## K2SiF6:Mn⁴⁺ at 6.5 GPa
Our DFT code and PySCF (periodic CASCI) results
²E level: 1.812 eV
Stokes shift of the ⁴T_2 state: 0.405 eV
emission energy: 1.812 eV

## Cs2NaInCl6:Cr³⁺ under a pressure of 1 GPa
Our DFT code and PySCF (periodic CASCI) results
²E level: 1.679 eV
⁴T_2 absorption: 1.423 eV
emission energy: 1.068 eV

## Cs2LiInCl6:Mo³⁺ under a pressure of 7 GPa
VASP and PySCF (embedded CASSCF) results
²E level: 1.701 eV
Stokes shift of the ⁴T_2 state: 0.492 eV
emission energy: 1.701 eV